r²SCAN predicts that Hf₂CP [R3̄m] has a real part of the dielectric function at 633 nm of 10 and an imaginary dielectric function ε_2(633 nm) of 11.

r²SCAN gives IrNi₂Nb [Cmcm] a real part of the dielectric function at 633 nm of 9.8 and an imaginary dielectric function ε_2(633 nm) of 41.

r²SCAN+rVV10 predicts that Bi₂Rh₂Ba [Fddd] has a real part of the dielectric function at 633 nm of -0.09 and an imaginary dielectric function ε_2(633 nm) of 14.

r²SCAN predicts that Au₄MgSc₃ [R3̄m] has a real part of the dielectric function at 633 nm of -5.5 and an imaginary dielectric function ε_2(633 nm) of 6.4.

r²SCAN gives Al₃Ag₅Mg₂ [C2/m] a real part of the dielectric function at 633 nm of -13 and an imaginary dielectric function ε_2(633 nm) of 25.

r²SCAN+rVV10 predicts that Y4Bi2AsSe [P2/m] has a real part of the dielectric function at 633 nm of 8.1 and an imaginary dielectric function ε_2(633 nm) of 8.8.

r²SCAN gives Nb5Mo4Al [P4/mmm] a real part of the dielectric function at 633 nm of -2.8 and an imaginary dielectric function ε_2(633 nm) of 32.

r²SCAN gives InLa₂Ca [P4/mmm] a real part of the dielectric function at 633 nm of -4.4 and an imaginary dielectric function ε_2(633 nm) of 16.

r²SCAN+rVV10 gives ScY₃La₄Se₈ [R3̄m] a real part of the dielectric function at 633 nm of -2.6 and an imaginary dielectric function ε_2(633 nm) of 2.8.

r²SCAN predicts that CuPd₄Mg₃ [R3̄m] has a real part of the dielectric function at 633 nm of -8.6 and an imaginary dielectric function ε_2(633 nm) of 13.

r²SCAN predicts that τ-Co₂₁Zr₂B₆ has an imaginary dielectric function ε_2(633 nm) of 28.

r²SCAN gives Sr2Ir3PdSi4 [P-4m2] a real part of the dielectric function at 633 nm of -10 and an imaginary dielectric function ε_2(633 nm) of 11.

r²SCAN+rVV10 predicts that SrCaNi3 [P3m1] has a real part of the dielectric function at 633 nm of -5.6 and an imaginary dielectric function ε_2(633 nm) of 8.9.

r²SCAN gives Ru2MnAl [P4/mmm] a real part of the dielectric function at 633 nm of -0.57 and an imaginary dielectric function ε_2(633 nm) of 20.

r²SCAN predicts that PtMo₂Ta₃ [P4/mmm] has a real part of the dielectric function at 633 nm of 0.04 and an imaginary dielectric function ε_2(633 nm) of 41.

r²SCAN predicts that α-ThSi2-type CaSi₂ has a real part of the dielectric function at 633 nm of -3.3 and an imaginary dielectric function ε_2(633 nm) of 11.